DFT results

1. CoH₂O₂ in C2/m, No. 12, (1 0 0) slab, terminated by OH over Co, from the bulk band edges: r²SCAN+U+rVV10 surface ionisation energy 4.13 eV
2. ordered Ge₀.₅Si₀.₅O₂ in P3₁21, No. 152, positive charge carriers (holes): r²SCAN+SOC (remark: The holes are so heavy that they may hop rather than move in bands, which the calculation assumes) max. power factor/τ (T = 600 K) 12 ×10¹⁰ W/(m K² s), max. power factor/τ (T = 900 K) 12 ×10¹⁰ W/(m K² s)
3. N on the shared Ge/Si sublattice at the interface of PtSi(110) with Si₀.₅Ge₀.₅(111), 1.25×10¹⁴ cm⁻²: r2SCAN meta-GGA (remark: another sort of site lies lower; the Fermi level reaches a band edge; an idealized interface; this method failed its lab check) electron Schottky barrier height 0.65 eV, ΦBp -0.06 eV
4. Hf₂P₂Te₄Zr₃ in R-3m, No. 166: r²SCAN+rVV10 unscreened intraband plasma energy 2.07 eV, minimum Drude plasma frequency over polarization directions 0.88 eV, lowest plasmon energy 18.37 eV, solar absorptance at zero transmittance 49 %, visible light transmission (VLT) through a 10 nm film 29 %, width of the photon-energy range with hyperbolic dispersion 0.00 eV
5. CrFeSi in F-43m, No. 216, (1 1 0) slab, thickness t = 5.6 Å: DFT-LDA highest spin magnetic moment among all atomic sites 1.686 μB
6. Rb3Ag2MgF9 in P-3m1: r2SCAN meta-GGA total magnetic moment per atom 0.00 μB per atom
7. Ni5O6 in C2/m: r²SCAN+U elastic tensor component C44 84.0 GPa, elastic tensor component C55 99.7 GPa, elastic tensor component C66 80.6 GPa, elastic tensor component C15 -0.7 GPa, elastic tensor component C25 22.2 GPa, elastic tensor component C35 13.5 GPa
8. WCo7 in P-6m2, at 600 K: r2SCAN meta-GGA phonon frequency below which 50% of the heat is carried 89 cm⁻¹, phonon frequency below which 90% of the heat is carried 209 cm⁻¹
9. olivine-type Al₂MgS₄, absolute temperature 600 K: r2SCAN meta-GGA lattice component of thermal conductivity (κl) 2.8 W m-1 K-1, phonon thermal conductivity of the isotopically pure crystal 2.8 W m-1 K-1, lattice thermal conductivity at a grain size of 100 nm 2.4 W m-1 K-1, phononic thermal diffusivity 1.4 mm²/s, CV 2.07 MJ/(m³ K), specific-heat-weighted anharmonic phonon linewidth in percent of frequency 3.2
10. Cs₂P₂Sn in Ibam, No. 72: r²SCAN+rVV10 DOS effective mass md* of the conduction band 3.6 mₑ, NC (300 K) 1.7e+20 cm^-3, spacing of the two lowest CBs 0.00 eV, valence-band hole effective mass 1.2 mₑ, hole density-of-states effective mass 1.2 mₑ, effective DOS Nv (T = 300 K) 3.2e+19 cm^-3
11. Pm-3m MgAg(110) on R-3m KSmS2(10-14), fit 2: r²SCAN+rVV10 (remark: this method failed a lab check: work of separation) work of interfacial separation 0.572 J/m2
12. Bi₂Pt₃S₂ in I2₁3, No. 199: r2SCAN meta-GGA absorptive part of the interband relative permittivity at 3 eV 12, absorptive part of the interband relative permittivity at 5 eV 6.7
13. Ba2TaMoO6 in Fm-3m, (110) surface, ending in 2 O over Ba2TaMoO2: r²SCAN+U E_surf 1.71 J/m2
14. Mg₂Rh₅Si₂Sn in P4/mbm, No. 127: r2SCAN meta-GGA 3p orbital population per Si atom (occupied states) 2.8, normalized first moment of the occupied Si 3p projected density of states about EF -4.74 eV
15. CuNa₆S₄ in P6₃mc, No. 186: PET-OMat-S (machine-learned potential) mean atomic volume 21.4 Å3/atom
16. ClOTl in Pmmn, No. 59, two-dimensional (2D) nanosheet, 1-layer-thick film: r²SCAN+rVV10 cleaving energy 0.22 J/m2